PBE gives Sn$_{2}$S$_{3}$Te (Ima2, no. 46) a cell volume V of 645.0 Å³ and a number of formula units Z of 4.
SevenNet-0 (machine-learned potential) predicts that Nb4ZnSiC2 (P-6m2) has a cell volume V (8 atoms) of 116.4 Å³.